{"compound": "orthorhombic Ta6WFe5", "space_group": "Cmmm", "method": "r²SCAN", "saturation magnetization [T]": 0.29, "P(E_F) [%]": 37}